Calculated properties

Crystal	Symmetry	System	Theory	Remark	Result
triclinic CuAuCdGeS₃Te	P1	at 1 GPa	r2SCAN	-	lowest optical phonon at the zone centre (negative if imaginary) 38.70 cm⁻¹
AgTaNbS4	P3m1	-	r2SCAN+rVV10	-	volume 19 Å³/atom
orthorhombic Li₃UO₄	Cmmm	-	r2SCAN	-	magnetic moment 0.1 μB/atom
tetragonal Ni₆IrPt	P4/mmm	-	PBEsol+SOC	-	density of states within about 0.2 eV of the Fermi level 1.681 states/eV per atom; largest spin moment on one atom 0.448 μB; largest orbital moment on one atom, in size 0.043 μB
C16H9ClF3N3O2	Pc	-	r2SCAN+rVV10 shifted to the HSE06 gap	-	onset of direct absorption at 1 per μm 4.01 eV; calculated onset above band gap 0.02 eV; onset of direct absorption at 10 per μm 4.31 eV; direct absorption at 589 nm 0.00 per μm; efficiency of an ideal solar cell 0.5 μm thick by direct absorption 0.0 %
monoclinic TlAuNpTe₃	P2₁/m	-	r2SCAN+rVV10	-	magnetisation 0.20 T; spin polarisation at Fermi level 71 %
monoclinic Ba₂W₃O₁₀	C2/m	-	r2SCAN+rVV10	without scattering by electrons	lattice thermal conductivity along a at 300 K by the Boltzmann equation in r2SCAN 3.02 W/(m K); lattice thermal conductivity along b at 300 K by the Boltzmann equation in r2SCAN 2.70 W/(m K); lattice thermal conductivity along c at 300 K by the Boltzmann equation in r2SCAN 2.61 W/(m K); mean lattice thermal conductivity with one isotope of each element at 300 K by the Boltzmann equation in r2SCAN 2.77 W/(m K); lattice thermal conductivity in its best direction at 300 K by the Boltzmann equation in r2SCAN 3.03 W/(m K)
rhombohedral NiMnF₆ (0001) surface	R-3	top layer a half layer of Ni, then 3 F	r2SCAN+U	-	filled surface states above valence top 0.64 eV; tensile surface stress averaged over directions -0.8 N/m
NaPu4Br10	I4/m	-	r2SCAN+rVV10	-	magnetic moment 1.5 μB/atom
monoclinic Ba₈PtZn₂	C2/m	-	r2SCAN+rVV10	-	energy above hull 61 meV/atom; cohesive energy 2.69 eV/atom; density 4.26 g/cm³; formation energy with spin-orbit coupling -0.200 eV/atom
trigonal CaScPuO₆	P-31c	-	r2SCAN+U	-	quadrupole coupling size (Sc) 12.5 MHz; highest NQR line (Sc) 2.67 MHz; field gradient Vzz (O) 4.91 ×10²¹ V/m²; field gradient's asymmetry (O) 0.22; quadrupole coupling size (O) 3.04 MHz; highest NQR line (O) 0.903 MHz
α-NaFeO2-type SrHfN₂	-	hole carriers	HSE06 + SOC	-	Seebeck coefficient at 600 K (doping 1e+18 per cm³) 538 μV/K; Seebeck coefficient at 600 K (doping 1e+19 per cm³) 344 μV/K; Seebeck coefficient at 600 K (doping 1e+20 per cm³) 181 μV/K; Seebeck coefficient at 600 K (doping 1e+21 per cm³) 88 μV/K